{"formula": "AgAu10Ga2", "sg": "Fmmm", "xc": "r²SCAN", "E_above_hull [meV/atom]": 79, "E_coh [eV/atom]": 3.30, "density of states at the Fermi energy [per eV per atom]": 0.27, "bare Sommerfeld coefficient [mJ/(mol K²)]": 8.2, "density [g/cm^3]": 14.96, "formation energy E_f calculated with spin–orbit coupling (SOC) [eV/atom]": -0.012}
{"formula": "LaAuGa", "sg": "Imm2", "xc": "r²SCAN", "E_above_hull [meV/atom]": 0.0, "E_coh [eV/atom]": 4.30, "density of states at the Fermi energy [per eV per atom]": 0.42, "bare Sommerfeld coefficient [mJ/(mol K²)]": 2.94, "density [g/cm^3]": 9.67, "formation energy E_f calculated with spin–orbit coupling (SOC) [eV/atom]": -0.928}
{"formula": "Ta6Nb5Al", "sg": "Immm", "xc": "r²SCAN", "E_above_hull [meV/atom]": 61, "E_coh [eV/atom]": 6.99, "density of states at the Fermi energy [per eV per atom]": 1.12, "bare Sommerfeld coefficient [mJ/(mol K²)]": 31.7, "density [g/cm^3]": 12.24, "formation energy E_f calculated with spin–orbit coupling (SOC) [eV/atom]": -0.036}
{"formula": "Nb4AlC2As", "sg": "P-6m2", "xc": "r²SCAN", "E_above_hull [meV/atom]": 35, "E_coh [eV/atom]": 6.57, "density of states at the Fermi energy [per eV per atom]": 0.36, "bare Sommerfeld coefficient [mJ/(mol K²)]": 6.88, "density [g/cm^3]": 7.11}
{"formula": "LuThS2", "sg": "R-3m", "xc": "r²SCAN", "E_above_hull [meV/atom]": 3, "E_coh [eV/atom]": 6.10, "density of states at the Fermi energy [per eV per atom]": 0.49, "bare Sommerfeld coefficient [mJ/(mol K²)]": 4.64, "density [g/cm^3]": 9.12, "formation energy E_f calculated with spin–orbit coupling (SOC) [eV/atom]": -2.048}
{"formula": "KMnIrAs2", "sg": "I-4m2", "xc": "r²SCAN", "E_above_hull [meV/atom]": 88, "E_coh [eV/atom]": 3.91, "density of states at the Fermi energy [per eV per atom]": 0.30, "bare Sommerfeld coefficient [mJ/(mol K²)]": 3.50, "density [g/cm^3]": 6.76, "formation energy E_f calculated with spin–orbit coupling (SOC) [eV/atom]": -0.518}
{"formula": "Co3Sn2Se2", "sg": "R-3m", "xc": "r²SCAN", "E_above_hull [meV/atom]": 155, "E_coh [eV/atom]": 3.79, "density of states at the Fermi energy [per eV per atom]": 0.31, "bare Sommerfeld coefficient [mJ/(mol K²)]": 5.04, "density [g/cm^3]": 8.22, "formation energy E_f calculated with spin–orbit coupling (SOC) [eV/atom]": -0.105}
{"formula": "Co2Pd", "sg": "Pnma", "xc": "r²SCAN", "E_above_hull [meV/atom]": 68, "E_coh [eV/atom]": 4.46, "density of states at the Fermi energy [per eV per atom]": 0.58, "bare Sommerfeld coefficient [mJ/(mol K²)]": 4.11, "density [g/cm^3]": 10.1}
{"formula": "MnAg3Zn4", "sg": "P4/mmm", "xc": "r²SCAN", "E_above_hull [meV/atom]": 24, "E_coh [eV/atom]": 2.26, "density of states at the Fermi energy [per eV per atom]": 0.30, "bare Sommerfeld coefficient [mJ/(mol K²)]": 5.68, "density [g/cm^3]": 8.70}
{"formula": "HfTiPd2", "sg": "P21/m", "xc": "r²SCAN", "E_above_hull [meV/atom]": 61, "E_coh [eV/atom]": 5.40, "density of states at the Fermi energy [per eV per atom]": 0.82, "bare Sommerfeld coefficient [mJ/(mol K²)]": 7.72, "density [g/cm^3]": 10.87, "formation energy E_f calculated with spin–orbit coupling (SOC) [eV/atom]": -0.594}
{"formula": "CaLaPd5Sb2", "sg": "P4/mmm", "xc": "r²SCAN", "E_above_hull [meV/atom]": 102, "E_coh [eV/atom]": 4.28, "density of states at the Fermi energy [per eV per atom]": 0.22, "bare Sommerfeld coefficient [mJ/(mol K²)]": 4.68, "density [g/cm^3]": 8.51, "formation energy E_f calculated with spin–orbit coupling (SOC) [eV/atom]": -0.757}
{"formula": "CoRh2Pt6", "sg": "C2/m", "xc": "r²SCAN", "E_above_hull [meV/atom]": 26, "E_coh [eV/atom]": 5.57, "density of states at the Fermi energy [per eV per atom]": 0.99, "bare Sommerfeld coefficient [mJ/(mol K²)]": 20.97, "density [g/cm^3]": 18.06, "formation energy E_f calculated with spin–orbit coupling (SOC) [eV/atom]": -0.047}